Simulation summary

formula & symmetry & case & expt. & functional & result \\
\hline
AgSO4 & C2/c & - & - & DFT (r2SCAN) & bulk modulus B$_{0}$ 24 GPa \\
Sc$_{3}$In$_{2}$GaN$_{6}$ & P2/m & - & - & hybrid DFT (HSE06) & computed electronic band gap 1.49 eV \\
Ag3Sn2Si3P6 & I-43m & P 2p3/2 core level & - & hybrid DFT (HSE06) & E$_{B}$ measured from E$_{VBM}$ 129.41 eV \\
monoclinic Gd$_{2}$SiO$_{5}$ & - & - & - & an estimate of Ce³⁺'s light (r2SCAN+U ΔSCF and a learned potential's force constants, scaled to measurement) & estimated E$_{em}$ (Ce³⁺, 5d→4f) 3.16 eV \\
Au3Cu5Sn8 & P-3m1 & neutral H interstitial, 48-atom cell & - & DFT (r2SCAN) & N(E) within ~0.4 eV of E$_{F}$ 0.316 states/eV per atom \\
AuCu/InGaP$_{2}$(110) stack & - & - & - & DFT (r2SCAN) & interfacial energy γ 0.71 J m-2 \\
CuGePS & Pca2$_{1}$ & - & - & hybrid DFT (HSE06) & computed smallest direct band-gap energy E$_{g}$,dir 1.57 eV \\
CaPdZnGe2 & I-4m2 & - & - & DFT (r2SCAN) & number of 4p electrons per germanium atom in filled states 3.5; E$_{F}$-referenced center of mass of the occupied Ge 4p partial DOS -3.07 eV \\
Ti$_{6}$Sn$_{2}$N & P$\bar{3}$m1 & no spin & - & DFT (r2SCAN) & D$_{calc}$ 6.17 g/cc; cohesive energy of the solid 5.14 eV atom⁻¹; density of states at the Fermi energy 0.777 per eV per atom \\
Cu5BO3Se & P1 & - & - & r2SCAN+rVV10 & D$_{calc}$ 5.71 g/cc; signed distance to the hull of all other phases (positive above) 103 meV/atom; cohesive energy of the solid 4.67 eV atom⁻¹; density of states at the Fermi energy 0.17 per eV per atom \\
Bi$_{2}$SO$_{5}$ & P$\bar{1}$ & - & - & PET-MAD, harmonic, on a structure that the potential relaxed and DFT didn't & minimum optical mode frequency at Γ from a machine-learning force field (MLFF, imaginary modes negative) 17 cm^-1; ω$_{max}$(Γ) (MLIP, no LO-TO splitting) 1133 cm^-1; phonon ω$_{min}$ over cell-doubling q (ML potential, < 0 if imaginary) -8 cm^-1; imaginary soft-mode frequency from an ML potential (most negative value, 0 if none) -8 cm^-1; maximum phonon frequency (machine-learning potential) 1137 cm^-1 \\
CuCN & P6mm & - & CuCN (phase not stated): refractive index 1.8 (at 589 nm, middle principal value) & HSE06+BSE & E$_{B}$ of the lowest-lying direct exciton 0.586 eV; lowest dipole-allowed exciton energy 2.770 eV; absorption edge at α = 10 μm⁻¹ 2.595 eV; reflectance at 589 nm 18.05 %; n(589 nm) 2.477 \\
Y2RhAl4Ge2 & I4/mmm & - & - & DFT (r2SCAN) & density of states at the Fermi level 0.22 per eV per atom \\
CoMn$_{5}$O$_{12}$ & C2/m & - & - & r2SCAN+U+rVV10 & hole effective mass along the a axis 3.7 m0; hole effective mass along the b axis 3.8 m0; effective hole mass along the ab-plane normal 19 m0 \\
Nb3N2 & P63/mmc & - & - & r2SCAN+rVV10 & D$_{calc}$ 8.22 g/cc; signed distance to the hull of all other phases (positive above) 170 meV/atom; cohesive energy of the solid 7.04 eV atom⁻¹; density of states at the Fermi energy 0.27 per eV per atom \\
Pt4Pd3Al & Fmmm & - & - & HSEsol & computed electronic band gap 0.00 eV \\
Na3Sc3USe8 & R-3m & - & - & r2SCAN+rVV10 & U-projected spin moment magnitude from a calculation with spin-orbit coupling 1.83 μ_B \\
Sc6IrRuPt4 & C2/m & - & - & DFT-PBEsol & highest Gamma-point phonon wavenumber of the calculated cell 301.8 cm^-1 \\
AgAlSnSe$_{4}$ & I$\bar{4}$ & - & - & r2SCAN + SOC & undoped Seebeck coefficient at 900 K -672 uV/K \\
kagome-staircase Mn$_{3}$V$_{2}$O$_{8}$ & - & - & - & r2SCAN+U & Θ$_{CW}$ -98 K \\
Rb2CuNiO4 & Fdd2 & - & - & r2SCAN+U & conduction-band density-of-states effective mass 10 m0; effective conduction band density of states (300 K) 7.9e+20 per cm³; energy separation to the next conduction band of the same spin 0.00 eV; effective mass of holes 3.5 m0; m$_{dh}$* 5.6 m0; valence-band effective DOS at 300 K 3.3e+20 per cm³ \\
CoNiSi & Pnma & - & - & DFT (r2SCAN) & Co-3d N(E$_{F}$) per eV per Co atom 0.87; Ni-3d N(E$_{F}$) per eV per Ni atom 0.62; Si-3p N(E$_{F}$) per eV per Si atom 0.16 \\
AgAuSe & C2/m & - & - & DFT (r2SCAN) & real part of the dielectric function at 633 nm 14; ε″(633 nm) 5.7 \\
NaSbTe$_{2}$ & R$\bar{3}$m & - & - & an optimally tuned hybrid (PBE-based, with a spin-orbit correction) & computed band gap indirectness (E$_{dir}$ − E$_{g}$) from the optimally tuned hybrid 0.18 eV \\
BaTa2O6 & P-31m & W on Ta's site & - & DD-RSH-CAM & (2-/3-) charge transition level above the VBM 7.36 eV \\
La$_{3}$Pd$_{15}$Bi$_{2}$ & P6$_{3}$/mmc & - & - & DFT (r2SCAN) & shear modulus G 40 GPa; Young's modulus of elasticity 108 GPa \\
Cs$_{3}$CuMn$_{2}$Cl$_{9}$ & C2/m & - & - & r2SCAN+U+rVV10 & heat of formation -1.78 eV atom⁻¹ \\
Sc$_{3}$ZnC$_{2}$ & P6$_{3}$/mmc & - & - & DFT (r2SCAN) & Drude plasma frequency 3.25 eV; Fermi-surface rms average of v$_{F}$ 3.07 ×10⁵ m/s; electrical resistivity times electron MFP 20.5 ×10⁻¹⁶ Ω m²; smallest principal plasma frequency 1.56 eV; Drude plasma energy (maximum over directions) 3.83 eV; product of bulk resistivity and mean free path (ρ$_{0λ}$) along the optimal axis 16.2 ×10⁻¹⁶ Ω m² \\
MgPt$_{2}$In & Pmm2 & - & - & BLYP & heat of formation -0.66 eV atom⁻¹ \\
ordered Hf$_{0.5}$Zr$_{0.5}$RuSn & P$\bar{4}$m2 & - & - & PET-OMAD-S (machine-learned potential) & Hill-averaged shear modulus G$_{H}$ 23.30 GPa; VRH Young's modulus 65.96 GPa; elastic stiffness constant C$_{11}$ 161.1 GPa; elastic stiffness constant C$_{12}$ 126.2 GPa; elastic stiffness constant C$_{13}$ 102.3 GPa; elastic stiffness constant C$_{33}$ 186.3 GPa \\
C$_{15}$H$_{13}$FN$_{2}$S & P$\bar{1}$ & - & - & r2SCAN+rVV10 & number of 2p electrons per carbon atom in filled states 2.8; carbon 2p band centre (filled states only, valence band top at zero) -5.35 eV; number of 1s electrons per hydrogen atom in filled states 0.7; hydrogen 1s band centre (filled states only, valence band top at zero) -5.97 eV; number of 2p electrons per nitrogen atom in filled states 3.3; nitrogen 2p band centre (filled states only, valence band top at zero) -5.00 eV \\
MgHfZnGa & Pmmm & - & - & DFT-PBEsol & heat of formation -0.29 eV atom⁻¹ \\